{"formula": "CoNiSi2", "sg": "P4mm", "xc": "SevenNet-l3i5 (machine-learned potential)", "volume of the unit cell [Å³]": 45.86, "number of formula units Z": 1}
{"formula": "MnPd3Zn12", "sg": "P4/mmm", "xc": "r2SCAN", "volume of the unit cell [Å³]": 221.9, "number of atoms in the cell": 16, "volume per atom [Å³]": 13.87}
{"formula": "Sr2TlIO6", "sg": "R3", "xc": "MACE-MPA-0 (machine-learned potential)", "volume of the unit cell (hexagonal axes) [Å³]": 537.8, "number of formula units Z": 3}
{"formula": "ScRhSe", "sg": "F-43m", "xc": "r2SCAN", "volume of the unit cell (12 atoms) [Å³]": 221.4}
{"formula": "rocksalt rubidium bromide", "xc": "revPBE", "volume of the unit cell [Å³]": 375.7, "number of atoms in the cell": 8}
{"formula": "Sc4YAlN6", "sg": "Amm2", "xc": "r2SCAN", "volume of the unit cell (Z = 2) [Å³]": 277.6}
{"formula": "magnesium dichloride", "sg": "P42/mnm", "xc": "PBE", "volume of the unit cell (Z = 2) [Å³]": 139.3}
{"formula": "trigonal elemental selenium", "xc": "r²SCAN+D3(BJ)", "volume of the unit cell (3 atoms) [Å³]": 81.01}